First-principles data

* ScMnRuSi2 [I-4m2, #119]: SCAN+rVV10 total magnetic moment per atom 0.6 μB/atom
* CoAu5 [Cmmm]: vdW-DF-cx (remark: not the ground state) total magnetic moment per atom 0.3 μB/atom